DFT results

Formula & Space group & Case & Method & Result \\
\hline
Cd5OS4 & I-4m2 & - & HSE06 & least vertical distance from the electrons' band to the next, near its edge, in HSE06, up to 5 eV 1.95 eV; limited density-of-states mass of the electrons in HSE06 0.17 mₑ \\
CuAl3Sb2Te2 & P-4m2 & - & HSE06 & least vertical distance from the electrons' band to the next, near its edge, in HSE06, up to 5 eV 0.05 eV \\
GaZn2AgSe4 & No. 8 & - & HSE06 & least vertical distance from the electrons' band to the next, near its edge, in HSE06, up to 5 eV 1.08 eV \\
Be2GeSi7O18 & No. 1 & carriers: electrons & HSE06 & least vertical distance from the electrons' band to the next, near its edge, in HSE06, up to 5 eV 0.96 eV \\